Calculated properties

1. YAg2In (110) surface (space group #225), 9.7 Å thick layer: MS-PBEl density of states within about 0.2 eV of the Fermi energy 0.550 states/eV per atom
2. ZrNb4Co (space group #123): HSE06 density of states within about 0.2 eV of the Fermi energy 0.954 states/eV per atom
3. Zr2Se (space group P63/mmc), +1% biaxial strain in the (11-20) plane: TPSS density of states within about 0.2 eV of the Fermi energy 0.538 states/eV per atom
4. CaPd2GeSi (space group #107): HSE06 density of states within about 0.2 eV of the Fermi energy 0.418 states/eV per atom
5. AuInGe2O6 (space group #146): r2SCAN+rVV10 density of states within about 0.2 eV of the Fermi energy 0.240 states/eV per atom
6. 1T-NbSe2 (space group #164), under uniaxial strain of +2.4% in the [1-100] direction: MS-PBEl density of states within about 0.2 eV of the Fermi energy 0.615 states/eV per atom, average band velocity magnitude at E_F 4.432 10⁵ m/s
7. Ga3AlAs2Bi2 (space group #35), at the lattice parameters of Ga3AlAs2Sb2: r2SCAN density of states within about 0.2 eV of the Fermi energy 0.012 states/eV per atom
8. HfPt3Si4 (space group #6): SOGGA density of states within about 0.2 eV of the Fermi energy 0.346 states/eV per atom
9. YPdGa6 (space group #123): HSEsol (remark: doubtful) density of states within about 0.2 eV of the Fermi energy 0.245 states/eV per atom
10. ScNi2Ga (110) surface (space group #225), 6.3 Å thick layer: r2SCAN density of states within about 0.2 eV of the Fermi energy 0.658 states/eV per atom
11. Pd5Ag2S (space group I4mm): HSE03+SOC density of states within about 0.2 eV of the Fermi energy 0.256 states/eV per atom
12. MgScIr2Ga2 (space group P-3m1), (11-20) surface, 8.7 Å film: PBEsol (remark: doubtful) density of states within about 0.2 eV of the Fermi energy 0.441 states/eV per atom
13. VCrAs2 (space group #26): PBEsol density of states within about 0.2 eV of the Fermi energy 0.795 states/eV per atom, polycrystalline shear modulus in the Voigt-Reuss-Hill approximation 100.7 GPa, Young's modulus (Voigt–Reuss–Hill average) 251.8 GPa, Hill-averaged Poisson ratio 0.250, aggregate compressional wave velocity V_P 6.382 km s⁻¹, aggregate shear-wave velocity V_S 3.684 km s⁻¹
14. BaIr2Sn2 (space group #139): vdW-DF-cx density of states within about 0.2 eV of the Fermi energy 0.342 states/eV per atom
15. Mg2Sc6O (space group #225), (001) in-plane biaxial strain of -1.2%: r2SCAN+D3(BJ)-ATM density of states within about 0.2 eV of the Fermi energy 0.932 states/eV per atom, strain energy 2.032 meV per atom, mean in-plane stress (negative in compression) -1.372 GPa
16. GaIn2AlN4 (space group I4/mmm): r2SCAN density of states within about 0.2 eV of the Fermi energy 0.059 states/eV per atom
17. LaSb (space group P63/mmc): BEEF-vdW density of states within about 0.2 eV of the Fermi energy 0.133 states/eV per atom, relative energy vs. the P4/mmm polymorph -114.8 meV per atom
18. TiRuRhB (space group #216): r2SCAN density of states within about 0.2 eV of the Fermi energy 0.112 states/eV per atom, polycrystalline shear modulus in the Voigt-Reuss-Hill approximation 97.69 GPa, Young's modulus (Voigt–Reuss–Hill average) 261.0 GPa, elastic constant C11 444.9 GPa, elastic constant C12 175.6 GPa, elastic constant C44 78.63 GPa
19. Zr3Ga5 (space group #47), at the lattice parameters of Ti3Ga5: BLYP density of states within about 0.2 eV of the Fermi energy 0.440 states/eV per atom
20. SbBTe (space group #166): HSE06 density of states within about 0.2 eV of the Fermi energy 0.352 states/eV per atom
21. La2PtCu (space group #38), (100) in-plane biaxial strain of -2.4%: mBEEF density of states within about 0.2 eV of the Fermi energy 0.847 states/eV per atom, average band velocity magnitude at E_F 4.005 10⁵ m/s
22. Au2Ag3 (space group #12): r2SCAN density of states within about 0.2 eV of the Fermi energy 0.242 states/eV per atom
23. CaNi4Sb2 (space group #166): LDA density of states within about 0.2 eV of the Fermi energy 0.595 states/eV per atom
24. ErTeF (space group #129): r2SCAN density of states within about 0.2 eV of the Fermi energy 1.909 states/eV per atom, spin polarization ratio near the Fermi energy -75.78 %, maximum site-projected spin moment 2.654 μB
25. LaIrAl5 (space group P4/mmm): vdW-DF density of states within about 0.2 eV of the Fermi energy 0.288 states/eV per atom
26. Nb5VW4 (101) surface (space group #123), 9.4 Å thick layer: HSE06 density of states within about 0.2 eV of the Fermi energy 0.672 states/eV per atom
27. HfTiMoNi (space group #99): PBEsol density of states within about 0.2 eV of the Fermi energy 0.873 states/eV per atom, polycrystalline shear modulus in the Voigt-Reuss-Hill approximation 57.74 GPa, Young's modulus (Voigt–Reuss–Hill average) 155.6 GPa, elastic constant C11 258.8 GPa, elastic constant C12 143.7 GPa, elastic constant C13 112.3 GPa
28. LiBeAs (space group #187): M11-L density of states within about 0.2 eV of the Fermi energy 0.176 states/eV per atom, average band velocity magnitude at E_F 12.00 10⁵ m/s
29. Ba2CuZnGa2 (space group #187): LDA+SOC density of states within about 0.2 eV of the Fermi energy 0.966 states/eV per atom
30. ordered Sn0.6Si0.4 (space group #44): PBEsol density of states within about 0.2 eV of the Fermi energy 0.077 states/eV per atom
31. Cd2Fe2Ge2N (space group C2/m): r2SCAN density of states within about 0.2 eV of the Fermi energy 0.428 states/eV per atom
32. PtAg2 (space group I4/mmm): PBEsol density of states within about 0.2 eV of the Fermi energy 0.406 states/eV per atom, average band velocity magnitude at E_F 8.304 10⁵ m/s, ħω_p (directional average) 7.275 eV, unscreened plasma energy in the basal plane 7.759 eV, Drude ħω_p (c-axis component) 6.194 eV, direction-averaged resistivity scaling figure of merit (ρ_0λ) 8.784 10⁻¹⁶ Ω m²